Task: estimate the r²SCAN result for trigonal LiSc3Ru2 (P-3m1, trigonal).
Answer: volume of the conventional unit cell (6 atoms) 101.7 Å³

Task: estimate the r²SCAN result for orthorhombic Sn3Si5 (Pmm2, orthorhombic).
Answer: volume of the conventional unit cell 200.9 Å³ and number of formula units Z 1

Q: What does HSE06 give for tetragonal RuPt4Zn (P4/mmm, tetragonal)?
A: The volume of the conventional unit cell (Z = 1) is 87.04 Å³ and the volume per atom is 14.51 Å³.

Q: What does PBE+D3(BJ) give for monoclinic NbWS4 (Cm, monoclinic)?
A: The volume of the conventional unit cell is 212.9 Å³ and the number of atoms in the cell is 12.

Task: estimate the WC result for tetragonal BeS3 (P-42_1m, tetragonal) (remark: doubtful: it relaxed to a cell whose proportions differ from the given one's by over 8%).
Answer: volume of the conventional unit cell 142.9 Å³ and number of atoms in the cell 8

Q: What does PET-OMat-S+D3(BJ) (machine-learned potential) give for monoclinic Bi2Sb2Se3Te3 (Pm, monoclinic)?
A: The volume of the conventional unit cell is 302.3 Å³ and the number of formula units Z is 1.

Q: What does M06-SX give for tetragonal Cs2SrMnI2Br4 (I4/mmm, tetragonal)?
A: The volume of the conventional unit cell is 789.9 Å³, the number of atoms in the cell is 20 and the volume per atom is 39.49 Å³.

Q: What does GGA-PBEsol give for HfZr2S6 (P-3m1)?
A: The volume of the conventional unit cell is 165.2 Å³ and the number of atoms in the cell is 9.

Task: estimate the MACE-MPA-0 (machine-learned potential) result for Ta6TiV3Ag2 (I4mm) (remark: doubtful: it relaxed to a cell whose proportions differ from the given one's by over 8%).
Answer: volume of the conventional unit cell 408.2 Å³ and number of formula units Z 2

Task: estimate the MACE-MPA-0 (machine-learned potential) result for orthorhombic Fe2AlB2 (Cmmm, orthorhombic).
Answer: volume of the conventional unit cell (10 atoms) 86.48 Å³ and volume per atom 8.648 Å³

Q: What does HSE06 give for rhombohedral KAl2(BO3)2F (R32, rhombohedral)?
A: The volume of the conventional unit cell (hexagonal axes, Z = 3) is 536.0 Å³.

Q: What does r²SCAN give for orthorhombic MgAlH5 (C222_1, orthorhombic)?
A: The volume of the conventional unit cell (28 atoms) is 248.9 Å³.

Task: estimate the MACE-MPA-0 (machine-learned potential) result for hexagonal RuGe (P6/mmm, hexagonal).
Answer: volume of the conventional unit cell (Z = 3) 100.2 Å³ and volume per atom 16.70 Å³

Task: estimate the r²SCAN result for monoclinic Fe2Ni3Pd2 (C2/m, monoclinic).
Answer: volume of the conventional unit cell (14 atoms) 173.2 Å³

Q: What does MACE-MPA-0 (machine-learned potential) give for VTi2Si2C5 (P3m1)?
A: The volume of the conventional unit cell is 117.3 Å³ and the number of formula units Z is 1.

Task: estimate the GGA-PBEsol result for tetragonal Sc2PdZn (P4/mmm, tetragonal).
Answer: volume of the conventional unit cell (4 atoms) 70.72 Å³

Q: What does r²SCAN give for CaNb2N3 (P63/mcm)?
A: The volume of the conventional unit cell is 272.9 Å³, the number of atoms in the cell is 24 and the volume per atom is 11.37 Å³.

Task: estimate the r²SCAN+rVV10 result for orthorhombic OsNi5 (Cmmm, orthorhombic).
Answer: volume of the conventional unit cell (Z = 2) 131.3 Å³

Q: What does r²SCAN give for tetragonal Rb2ZnSnTe4 (I-42m, tetragonal)?
A: The volume of the conventional unit cell is 576.0 Å³ and the number of atoms in the cell is 16.

Q: What does r²SCAN+rVV10 give for monoclinic PaSbS4 (C2/m, monoclinic)?
A: The volume of the conventional unit cell (Z = 2) is 318.0 Å³.

Task: estimate the PET-OMat-S (machine-learned potential) result for monoclinic NiBi2 (C2/m, monoclinic).
Answer: volume of the conventional unit cell 290.8 Å³ and number of formula units Z 4

Task: estimate the GGA-PBEsol result for monoclinic W3TaGeSi7 (Cm, monoclinic).
Answer: volume of the conventional unit cell (24 atoms) 331.4 Å³ and volume per atom 13.81 Å³

Task: estimate the HSEsol result for RbLiZn3S4 (I-4m2).
Answer: volume of the conventional unit cell 434.3 Å³ and number of formula units Z 2

Q: What does r²SCAN+rVV10 give for orthorhombic Rb2PtSe2 (Immm, orthorhombic)?
A: The volume of the conventional unit cell is 287.0 Å³, the number of formula units Z is 2 and the volume per atom is 28.70 Å³.

Q: What does GGA-PBEsol give for cubic PtIrSi (F-43m, cubic)?
A: The volume of the conventional unit cell is 178.4 Å³ and the number of formula units Z is 4.

Q: What does r²SCAN+U+rVV10 give for Fe3(SO4)4·14H2O (P-1)?
A: The volume of the conventional unit cell is 585.0 Å³ and the number of formula units Z is 1.

Task: estimate the MACE-MPA-0 (machine-learned potential) result for Sn3SiO8 (C2).
Answer: volume of the conventional unit cell 321.8 Å³ and number of formula units Z 2

Task: estimate the Buckingham (force field) result for titanium(IV) oxide-II (Pbcn, orthorhombic).
Answer: volume of the conventional unit cell (Z = 4) 120.1 Å³

Task: estimate the PET-OMat-S (machine-learned potential) result for cubic Zr3TiC4 (Pm-3m, cubic).
Answer: volume of the conventional unit cell 99.40 Å³ and number of formula units Z 1

Task: estimate the vdW-DF-cx result for orthorhombic barium zirconium oxide (BaZrO3) (Imma, orthorhombic).
Answer: volume of the conventional unit cell 296.5 Å³, number of formula units Z 4 and volume per atom 14.83 Å³

Task: estimate the SevenNet-l3i5 (machine-learned potential) result for tetragonal TiMo5Ir2 (P-4m2, tetragonal).
Answer: volume of the conventional unit cell (8 atoms) 125.5 Å³ and volume per atom 15.69 Å³

Q: What does r²SCAN+rVV10 give for CsInSnTe4 (I-4)?
A: The volume of the conventional unit cell is 573.9 Å³ and the number of formula units Z is 2.